Computed values

bismuth-II by r2SCAN+rVV10 -> bismuth 6s occupation number per atom 1.9, mean energy of the filled bismuth 6s states measured from the Fermi level -10.84 eV, bismuth 6p occupation number per atom 3.1, mean energy of the filled bismuth 6p states measured from the Fermi level -2.66 eV